{"formula": "Co1 Mg1 Zr1", "sg": "Cmcm, orthorhombic", "xc": "r²SCAN", "elastic constant (C11) [GPa]": 147, "elastic constant (C12) [GPa]": 26.7, "elastic constant (C13) [GPa]": 57.7, "elastic constant (C22) [GPa]": 97.6, "elastic constant (C23) [GPa]": 56.2, "elastic constant (C33) [GPa]": 115}
{"formula": "C4 F2 O2 Tl1", "sg": "P-1, triclinic", "xc": "r²SCAN", "elastic constant (C11) [GPa]": 17.6, "elastic constant (C12) [GPa]": 12.8, "elastic constant (C13) [GPa]": 16.0, "elastic constant (C22) [GPa]": 29.6, "elastic constant (C23) [GPa]": 27.9, "elastic constant (C33) [GPa]": 88.1}
{"formula": "Ba1 Ho1 Li1 Te3", "sg": "Cmcm, orthorhombic", "xc": "HSE", "remark": "4f levels left out", "calculated least direct gap [eV]": 1.73, "calculated band gap with spin-orbit coupling [eV]": 1.26, "calculated least direct gap with spin-orbit coupling [eV]": 1.59}
{"formula": "NaBN2H6 (sodium hydrazinidoborane)", "sg": "P21/c, monoclinic", "case": "holes", "xc": "HSE06 + spin-orbit coupling", "remark": "The holes are so heavy that they may hop rather than move in bands, which the calculation assumes", "highest power factor over relaxation time (300 K) [×10¹⁰ W/(m K² s)]": 9.1, "highest power factor over relaxation time (600 K) [×10¹⁰ W/(m K² s)]": 9.5, "highest power factor over relaxation time (900 K) [×10¹⁰ W/(m K² s)]": 8.0}
{"formula": "Cu2 O5 Y2(010)", "sg": "C2/m, monoclinic", "case": "7.8 Å film", "xc": "r²SCAN", "mean distance to the nearest neighbour [Å]": 1.937, "distance between the film's outermost nuclei [Å]": 5.975, "shortest distance between two atoms [Å]": 1.833}
{"formula": "Mg1 P1 Rh2(112)", "sg": "Cmcm, orthorhombic", "xc": "r²SCAN", "work function [eV]": 4.48}
{"formula": "P63/mmc Ti (10-10)/P63/mmc BaNiO3 (10-10) interface", "xc": "r2SCAN+rVV10", "shortest distance across [Å]": 1.84, "interface dipole [eV]": 1.52}
{"formula": "Mo3 Si4", "sg": "I4/mmm, tetragonal", "case": "neutral Si on the Mo site (Si_Mo) (14-fold site), 35-atom cell", "xc": "r2SCAN+SOC", "density of states within about 0.4 eV of the Fermi level [states/eV per atom]": 0.250}
{"formula": "Co1 Pd2 Te6", "sg": "C2/m, monoclinic", "xc": "r2SCAN+rVV10", "absorption of a small sphere in water (400 to 700 nm) [μm²/μm³]": 15, "absorption of a small sphere in water (700 to 1350 nm) [μm²/μm³]": 3.8}
{"formula": "Nb6 Ni1 Ru1", "sg": "I4/mmm, tetragonal", "xc": "r²SCAN", "mean Bader basin volume (Nb) [Å³]": 16.2, "mean Bader basin volume (Ni) [Å³]": 15.3, "mean Bader basin volume (Ru) [Å³]": 20.2}
{"formula": "Mn2 Nb1 Si1", "sg": "Fm-3m, cubic", "xc": "r²SCAN", "unscreened plasma energy of free electrons [eV]": 3.40, "lowest plasmon [eV]": 19.31, "sunlight absorbed by an opaque piece [%]": 48, "daylight through a 10 nm film [%]": 21, "mean interband ε2 from 800 to 2500 nm": 31}
{"formula": "kesterite-type copper zinc silicon selenide", "case": "temperature: 300", "xc": "Boltzmann equation in r2SCAN", "mean lattice thermal conductivity in r2SCAN at 300 K [W/(m K)]": 4.8, "lattice thermal conductivity in its worst direction at 300 K by the Boltzmann equation in r2SCAN [W/(m K)]": 4.75, "ratio of the best direction's lattice thermal conductivity to the worst's at 300 K by the Boltzmann equation in r2SCAN": 1.01, "mean width of the phonons, as a share of their frequency, at 300 K by the Boltzmann equation in r2SCAN [%]": 2.29, "share of the lattice thermal conductivity that is tunnelling between modes at 300 K by the Boltzmann equation in r2SCAN [%]": 2.52}
{"formula": "Al2 As1 Ni3", "sg": "R-3m, rhombohedral", "xc": "SCAN", "remark": "doubtful: the average over energy may be far from the value at the Fermi level itself, and can even change the other way", "density of states within about 0.2 eV of the Fermi level [states/eV per atom]": 0.415}
{"formula": "Ba2 Co1 O6 Te1", "sg": "Fm-3m, cubic", "case": "at 600 K", "xc": "r2SCAN+U", "frequency below which heat is carried in 100 nm grains (50%) [cm-1]": 81, "frequency below which heat is carried in 100 nm grains (90%) [cm-1]": 417}
{"formula": "Ba2Zn3Ga5", "sg": "Ibam", "xc": "r²SCAN", "wavelength (dip in reflectance) [nm]": 510, "reflectance (dip in reflectance) [%]": 54}
{"formula": "Co1 Mn1 O6 Sc2", "sg": "P21/c, monoclinic", "xc": "r2SCAN+U", "shear modulus [GPa]": 84.5, "Young's modulus [GPa]": 221, "Poisson ratio": 0.31, "density [g/cm³]": 4.97, "hydrostatic bulk modulus [GPa]": 178, "universal anisotropy index": 0.64}
{"formula": "SrPdCuAl", "sg": "R3m", "xc": "r²SCAN", "absorption of a small sphere in water (400 to 700 nm) [μm²/μm³]": 39, "absorption of a small sphere in water (700 to 1350 nm) [μm²/μm³]": 4.1}
{"formula": "Fm-3m GdSb(100) on P63/mmc Nd(0001)", "xc": "r2SCAN+rVV10", "work of separation [J/m²]": 1.76, "shortest distance across [Å]": 3.28, "contact potential [eV]": 0.74}
{"formula": "ZnAu2Cl8", "sg": "C2/c", "xc": "r2SCAN+rVV10", "field gradient Vzz (Zn) [×10²¹ V/m²]": 0.36, "field gradient's asymmetry (Zn)": 0.19, "quadrupole coupling size (Zn) [MHz]": 1.06, "highest NQR line (Zn) [MHz]": 0.315}
{"formula": "Ge3 Si1 Te4", "sg": "Pmn21, orthorhombic", "xc": "r2SCAN+rVV10", "gap slope with pressure [meV/GPa]": -178, "calculated gap slope with log volume [eV]": 6.36, "calculated least direct gap slope with log volume [eV]": 6.39, "hydrostatic bulk modulus [GPa]": 35.8}
{"formula": "Mn1 Nb1 Te5", "sg": "Cmcm, orthorhombic", "xc": "r2SCAN+rVV10", "quadrupole coupling size (Nb) [MHz]": 12.4, "highest NQR line (Nb) [MHz]": 2.04}
{"formula": "AgPbBiSe3", "sg": "Imm2", "xc": "r2SCAN+rVV10", "density [g/cm³]": 8.12, "energy above competing phases [meV/atom]": 32, "cohesive energy [eV/atom]": 3.23}
{"formula": "Be2 Se3 Te2 Zn3", "sg": "R3m, rhombohedral", "xc": "r²SCAN", "formation energy [eV per atom]": -0.68}
{"formula": "Fr2 Te1", "sg": "Fm-3m, cubic", "xc": "r2SCAN+rVV10", "energy above hull [meV/atom]": 24, "density [g/cm³]": 5.23, "formation energy with spin-orbit coupling [eV/atom]": -1.159}
{"formula": "Al2 B1 N3", "sg": "Cc, monoclinic", "case": "+2% biaxial strain in the (100) plane", "xc": "r2SCAN+D4", "mean electronic relative permittivity": 4.534, "long-wavelength refractive index (mean over directions)": 2.129}
{"formula": "Magnéli phase W10O29", "xc": "PBE+D3", "remark": "D3 may have made this false", "formation energy [eV per atom]": -2.14, "measured": "formation enthalpy -16200 kJ/mol for W20O58 (monoclinic)"}
{"formula": "Hg1 S1 Se1 Zn1", "sg": "Cc, monoclinic", "xc": "PET-OMAD-S (machine-learned potential)", "volume [Å³ per atom]": 23.6}
{"formula": "At1 Gd1 Se1", "sg": "Pmmn, orthorhombic", "xc": "r2SCAN+rVV10", "sizes of spin moments (with spin-orbit coupling, Gd) [μB]": 6.96}
{"formula": "Ir3 Si1 Y2", "sg": "R-3m, rhombohedral", "xc": "r²SCAN", "resistivity times mean free path along worst axis [×10⁻¹⁶ Ω m²]": 16.8}
{"formula": "Ag1 S4 Si1 Y1", "sg": "P21/m, monoclinic", "xc": "r²SCAN", "field gradient Vzz (Ag) [×10²¹ V/m²]": 6.58, "field gradient's asymmetry (Ag)": 0.36, "field gradient Vzz (Y) [×10²¹ V/m²]": 7.46, "field gradient's asymmetry (Y)": 0.40, "field gradient Vzz (Si) [×10²¹ V/m²]": 1.61, "field gradient's asymmetry (Si)": 0.73}
{"formula": "Zr2N2Se", "sg": "P63/mmc", "xc": "r²SCAN", "bulk over shear modulus": 2.10, "longitudinal sound speed [km/s]": 6.45, "transverse sound speed [km/s]": 3.48, "mean sound speed [km/s]": 3.89, "Debye temperature [K]": 466, "minimum lattice thermal conductivity [W/(m K)]": 1.2}
{"formula": "HfTiO4 (hafnium titanate)", "sg": "I41md, tetragonal", "case": "conduction-band electrons", "xc": "HSE06 + spin-orbit coupling", "Seebeck coefficient at 900 K (doping 1e+18 per cm³) [μV/K]": -868, "Seebeck coefficient at 900 K (doping 1e+19 per cm³) [μV/K]": -670, "Seebeck coefficient at 900 K (doping 1e+20 per cm³) [μV/K]": -471, "Seebeck coefficient at 900 K (doping 1e+21 per cm³) [μV/K]": -273}